First-principles data

CsLaCdTe3 [Cmcm], holes
functional: r²SCAN + spin-orbit coupling
S at carrier concentration 1e+18 cm⁻³ and T = 900 K: 670 μV K⁻¹
S at carrier concentration 1e+19 cm⁻³ and T = 900 K: 472 μV K⁻¹
S at carrier concentration 1e+20 cm⁻³ and T = 900 K: 279 μV K⁻¹
S at carrier concentration 1e+21 cm⁻³ and T = 900 K: 111 μV K⁻¹

amorphous LaSiO (atomic ratio La:Si:O = 18.2:18.2:63.6), Si-site Al, ⟨…⟩ over sites
functional: r2SCAN
remark: the same calculation in HSE06 failed its lab check; a learned potential made the glass
trap level Et − Ev (0/-1): 0.59 eV